DFT results

At the r2SCAN+rVV10 level, GaN3H9F3 (P21/c) shows an energy offset between the first and second valence bands of 0.00 eV. According to hybrid DFT (HSE06), Ni3Cu6Sn2Bi (P3m1) has a computed energy band gap of 0.00 eV. According to DFT (r2SCAN), intermetallic CaIr (P63/mmc) has an optical absorption per unit volume of a small spherical particle in water between 400 and 700 nm of 8.5 μm²/μm³ and an optical absorption per unit volume of a small spherical particle in water between 700 and 1350 nm of 5.5 μm²/μm³. According to DFT (PBEsol), intermetallic CaCoIn (Pnma) has an electronic DOS in a window of about ±0.4 eV centered on the Fermi energy of 1.006 states/eV per atom, a VRH shear modulus G of 27.28 GPa, a VRH-averaged elastic modulus E of 72.37 GPa, a Hill-averaged Poisson ratio of 0.326, a longitudinal wave velocity of the polycrystalline aggregate of 4.236 km/s and a shear sound speed (polycrystalline) of 2.150 km/s. At the r2SCAN+rVV10 level, BaPdAs (barium palladium arsenide) (P-6m2) shows a reflectance dip wavelength of 730 nm and a reflectivity at the dip of 28 %. According to DFT (r2SCAN), Pd3NiTiZrHfAs4 (Pm) has an average net Bader charge per Hf atom of 1.68 e, an average net Bader charge per Zr atom of 1.72 e, an average net Bader charge per Ti atom of 1.45 e, an average net Bader charge per Ni atom of -0.16 e, an average net Bader charge per Pd atom of -0.44 e and an average net Bader charge per As atom of -0.84 e. According to DFT (r2SCAN), SmSO5H (P21/c) has a hole mass 2° off [10−1] of 1.8 m₀, a hole mass 24° off [101] of 3.8 m₀ and a m_h* (∥ b) of 29 m₀. At the DFT (r2SCAN) level, Ba4Ag2O (I4/mmm) shows an electric field gradient V_zz at Ag of 4.83 ×10²¹ V/m², an EFG asymmetry parameter η at the Ag site of 0.00, an electric field gradient V_zz at O of 4.21 ×10²¹ V/m², an EFG asymmetry parameter η at the O site of 0.00, a modulus of the oxygen nuclear quadrupole coupling e²Qq/h of 2.61 MHz and a maximum oxygen nuclear quadrupole resonance (NQR) frequency of 0.782 MHz.